First-principles data

Cd2Mn3O8 (C2/m) was studied in r²SCAN+U (remark: the magnetic order is undecided), where its largest atomic moment equals 2.67 μB, its magnetisation equals 0.72 T and its lead of parallel spins over the best other order equals 0.0 meV per magnetic atom.

Fe2NiB (I-4, no. 82) was studied in DFT (r2SCAN), where its quadrupole coupling size (B) equals 0.377 MHz and its highest NQR line (B) equals 0.196 MHz.

Within WC, InGaBAlP4 (Pm, no. 6) (remark: doubtful: it includes the strain energy of another functional's geometry) is found to have an energy of mixing from InGa2AlP4 and InB2AlP4 in the Pm structure of 17.72 meV/atom.

CrPdAl2 (P4/mmm) was studied in DFT (r2SCAN), where its largest spin moment within a sphere equals 3.29 μB.

PbSn2Se3 (P-3m1) was studied in hybrid DFT (HSE06), where its calculated band gap equals 0.00 eV.

Within DFT (r2SCAN), La on Hf's site next to Sr on Hf's site in monoclinic HfO2 (P21/c) (remark: the host may rearrange around La_Hf–Sr_Hf(-1)) is found to have a metastable transition level above valence band (-1/-2) of 0.91 eV.

Within DFT (r2SCAN), La3Si2 (P4/mbm) is found to have a bulk modulus of 58 GPa.

InGaO3 (R-3, no. 148) was studied in DFT (r2SCAN), where its strongest infrared line equals 435 cm-1, its strongest infrared line's intensity equals 1447 km/mol, its total infrared intensity equals 3552 km/mol and its highest polar longitudinal frequency equals 646 cm-1.

A Fe_Ga center in SrGaAlS4 (P4/nbm, no. 125) was studied in r²SCAN with HSE06 band edges, where its zero phonon line (hole capture at charge -1) equals 2.45 eV, its relaxation energy (hole capture at charge -1) equals 0.44 eV, its mean phonon energy (hole capture at charge -1) equals 38 meV, its lower bound on the Huang Rhys factor (hole capture at charge -1) equals 11.6, its classical barrier to nonradiative capture (hole capture at charge -1) equals 2.28 eV and its emission peak if radiative (hole capture at charge -1) equals 2.01 eV.

Within DFT (r2SCAN), La2ZnRhO6 (R-3, no. 148) is found to have a magnetisation of 0.094 T and a spin polarisation at Fermi level of -100 %.

Within DFT (r2SCAN), Sr2PtGaN (P21/m) is found to have a quadrupole coupling size (N) of 1.08 MHz and a highest NQR line (N) of 0.866 MHz.

Ba3Hf2ZrO9 (Cmmm) was studied in hybrid DFT (HSE06), where its calculated band gap equals 5.00 eV.

Tl2BrF3 (C2/m, no. 12) was studied in r²SCAN+rVV10, where its volume equals 21.5 Å³/atom.

RuCoNi (C2/m, no. 12) was studied in hybrid DFT (HSE06) (remark: doubtful: it includes the strain energy of another functional's geometry), where its formation energy equals 0.03 eV/atom.

A V_In center in CuInZrSe3 (Cmcm, no. 63) (Δμ at the growth limit of lowest defect ΔH_f) was studied in r²SCAN with HSE06 band edges, where its formation energy with Fermi level in mid gap equals -0.27 eV.

FeRhPtCu (F-43m, no. 216) was studied in DFT (r2SCAN), where its magnetisation equals 0.97 T and its spin polarisation at Fermi level equals -22 %.

Within DFT (r2SCAN), VCr2Ge (Ama2) is found to have a site moments (V) of -0.69 μB.

Within r²SCAN + spin-orbit coupling, hole-type charge carriers in Y2C3 (I-43d, no. 220) (remark: The undoped crystal's own electrons and holes change the coefficient by 10 μV/K or more up to 10²¹ per cm³ at 300 K, up to 10²¹ at 600 K and up to 10²¹ at 900 K, and the second set's often at heavier doping and lower temperature too. Those values, of which some even have their sign reversed, hang on the overlap, and on giving electrons and holes the same relaxation time. r2SCAN can close a real gap. HSE06 gives these bands no gap) is found to have a highest power factor over relaxation time (300 K) of 2.1 ×10¹⁰ W/(m K² s), a highest power factor over relaxation time (600 K) of 1.6 ×10¹⁰ W/(m K² s) and a highest power factor over relaxation time (900 K) of 0.20 ×10¹⁰ W/(m K² s).

Ni0.44Pt0.31B0.18P0.07 metallic glass was studied in DFT (r2SCAN) (remark: a learned potential made the glass; this method failed its lab check), where its total thermal conductivity (100 K) equals 2.43 W/(m K), its total thermal conductivity (150 K) equals 3.51 W/(m K), its total thermal conductivity (200 K) equals 4.56 W/(m K), its total thermal conductivity (250 K) equals 5.58 W/(m K), its total thermal conductivity (400 K) equals 8.59 W/(m K) and its total thermal conductivity (500 K) equals 10.6 W/(m K).

HfRhSi (Pnma, no. 62) was studied in DFT (r2SCAN), where its formation energy equals -1.12 eV/atom.

GaF3 (R-3c, no. 167) was studied in DFT (r2SCAN), where its electron Frohlich coupling equals 3.18, its electron polaron binding equals 191 meV, its electron polaron mass equals 1.0 m_e and its mean longitudinal polar phonon equals 58 meV.

Within r²SCAN+U, TlHg2UF6 (Fm-3m, no. 225) is found to have a nearest neighbours (U–F) of 2.08 Å, a nearest neighbours (Tl–F) of 2.83 Å and a nearest neighbours (Hg–F) of 3.50 Å.

Within DFT (r2SCAN), CoNbO4 (I41md, no. 109) is found to have a bulk modulus of 238 GPa.

Within DFT (r2SCAN), Sc2CoPdC (P4/mmm, no. 123) is found to have a shear modulus of 66.3 GPa, a Young's modulus of 171 GPa, a Poisson ratio of 0.29, a density of 5.94 g/cm³, a hydrostatic bulk modulus of 135 GPa and a universal anisotropy index of 1.2.